Calculated properties

At the r²SCAN level, Ir1 O6 Y2 [P2$_{1}$/c] (calculated at 600 K) shows a lattice thermal conductivity of 2.0 W/(m K), an isotopically pure lattice thermal conductivity of 2.0 W/(m K), a lattice thermal conductivity in 100 nm grains of 1.7 W/(m K), a lattice thermal diffusivity of 0.69 mm²/s, an isochoric heat capacity of 2.96 MJ/(m³ K) and a heat capacity weighted anharmonic linewidth percent of frequency of 5.8.